{"compound": "SnTiO4", "space_group": "Cm", "system": "substitutional Fe on the Sn site, crystallographic site 2a located at 0.68, 0, 0.65", "method": "r2SCAN with HSE06 band edges", "remark": "further charges may be stable", "emission FWHM at room temperature for electron capture in charge state 0 [eV]": 0.72}
{"compound": "inverse spinel SnZn2O4", "space_group": "Imma", "system": "substitutional Co on the Sn site", "method": "r2SCAN with HSE06 band edges", "spectral width of the emission at room temperature (h⁺ capture, initial q = -1) [eV]": 0.47}